Computed values

LDA gives Ag4IrCu intermetallic (I422) (on the lattice of Mg4IrCu) a density of states within about 0.2 eV of the Fermi level of 0.494 states/eV per atom. SCAN predicts that AlPbTe3 (aluminum lead telluride) (P-31m) has a density of states within about 0.2 eV of the Fermi level of 0.593 states/eV per atom. r²SCAN gives SrIr2Si2 (strontium iridium silicide) (I4/mmm) a density of states within about 0.2 eV of the Fermi level of 0.243 states/eV per atom. revTPSS gives Sc2S (scandium sulfide) (P-3m1) (on the lattice of Sc2Se) a density of states within about 0.2 eV of the Fermi level of 1.123 states/eV per atom and a mean Fermi velocity of 2.145 10⁵ m/s. WC gives Y2FeAu intermetallic (P4/mmm) (remark: doubtful) a density of states within about 0.2 eV of the Fermi level of 1.055 states/eV per atom, a mean Fermi velocity of 3.275 10⁵ m/s and a largest spin moment on one atom of 1.595 μB. mBEEF predicts that TaN (Pm-3m) has a density of states within about 0.2 eV of the Fermi level of 0.694 states/eV per atom. r2SCAN+SOC predicts that Ti2VB2 (titanium vanadium boride) (P4/mbm) has a density of states within about 0.2 eV of the Fermi level of 0.889 states/eV per atom. r²SCAN gives the (10-10) face of AuZn5 intermetallic (P-62m) (8.2 Å film) (remark: doubtful) a density of states within about 0.2 eV of the Fermi level of 0.289 states/eV per atom.